- Mo$_2$CaO$_5$ (P2$_1$/m), +1.5% biaxial strain in the (100) plane: PET-MAD-S 1.6 (machine-learned potential) lowest optical-branch frequency at the BZ center (negative for an imaginary mode) 94.74 cm⁻¹
- CuBa$_4$Sb$_3$O$_{12}$ (Im$\bar{3}$m): r2SCAN (remark: may be too low, without LO-TO splitting) maximum phonon frequency 665 cm⁻¹
- 3C-silicon carbide, diffusion of interstitial tantalum, q = +1: RPA+ on r²SCAN's orbitals (remark: r2SCAN's barrier changed by -0.30 eV from the smaller supercell to the larger, so it may not be converged in the cell's size; In r2SCAN, at the lowest form, the triplet lies only +0.33 eV from the closed shell before it relaxes, and it has a path only in the smaller cell; r2SCAN's gap at that k-point is only 0.44 eV in one structure, and the RPA is unsure at small gaps; this method missed its lab check) 3D migration barrier 1.16 eV
- lawrencite (ferrous chloride): PBE+U spin contribution to the Fe magnetic moment 3.59 Bohr magnetons; vs experiment: ordered moment 4.2 μB (for Fe, 4.2 K)